Computed values

bismuth niobate (#60)
functional: the Bethe-Salpeter equation (on r²SCAN's bands)
binding energy of the lowest singlet exciton by the Bethe-Salpeter equation: 0.344 eV
height of the lowest singlet exciton above the lowest triplet: 27.3 meV
best-polarised oscillator strength of the first bright exciton: 1.06 per nm³
total oscillator strength of the first bright exciton: 0.35 per nm³
separation of the lowest singlet from the first that isn't dark: 78 meV
height of the first bright exciton above the lowest singlet: 78 meV

AgMg2InSe4 (Cm)
functional: hybrid DFT (HSE06)
volume: 27.3 Å³ per atom

a-HfO2-BaO-SiO2-Al2O3 (molar ratio 46.1:28.3:20.9:4.7)
functional: r²SCAN+rVV10
remark: a learned potential made the glass; this method failed its lab check; its conductivities tend to be low
Allen-Feldman thermal conductivity at 300 K: 0.531 W/(m K)
thermal diffusivity at 300 K: 0.259 mm²/s

Cu7P16Tl (#1)
functional: DFT (r2SCAN)
density: 4.49 g/cm³
energy above competing phases: 77 meV/atom
cohesive energy: 3.57 eV/atom

cadmium selenide (#186)
functional: r²SCAN+rVV10 and r²SCAN
mean longitudinal polar phonon: 26 meV

CaCu2In (#123)
functional: hybrid DFT (HSE06)
volume: 19.9 Å³ per atom

Ba2LaO6Ta (#148), +1.6% uniaxial strain parallel to [1-100]
functional: hybrid DFT (HSE06)
remark: doubtful: the cells may differ in a second way, such as a distortion that only some of them made, so their differences needn't come from the stated change
calculated band gap: 5.08 eV

lead selenide(001) slab (#63), terminated by half a plane of PbSe over PbSe, from the bulk band edges
functional: hybrid DFT (HSE06)
surface ionization energy: 5.04 eV

fergusonite thulium niobate
functional: DFT (r2SCAN)
electron Frohlich coupling: 3.75
electron polaron binding: 270 meV
hole Frohlich coupling: 3.91
hole polaron binding: 283 meV
mean longitudinal polar phonon: 68 meV

copper(II) tantalate (#12)
functional: DFT (r2SCAN)
hole mass (along b): 6.6 m_e
hole mass (at 24° from [101]): 15 m_e

Ge3La2Rh4Zn (#115)
functional: DFT (r2SCAN)
interband ε2 (0.5 eV): 67
interband ε2 (0.75 eV): 44
interband ε2 (1 eV): 37
interband ε2 (1.25 eV): 25
interband ε2 (1.5 eV): 22
interband ε2 (2 eV): 17

Pt2AgIn (P4/mmm)
functional: WC
density of states within about 0.2 eV of the Fermi level: 0.240 states/eV per atom
mean Fermi velocity: 5.788 10⁵ m/s